Computed values

When CsTe6Zr2 (space group Immm) (wavelength: 633, thickness: 10) is calculated with DFT-r2SCAN, the lowest of the three principal plasma energies is 0.42 eV, the optical reflectivity at a wavelength of 633 nm is 33 %, the localised surface plasmon Q factor (−ε1/ε2) for 633 nm light is 0.00, the L* colour parameter is 64, the CIE a* is 2 and the b* (yellowness/blueness) is -2.